Computed values

Q: What does r²SCAN give for a (061) slab of SrRuSi2 (Cmcm)?
A: The WF is 3.7 eV.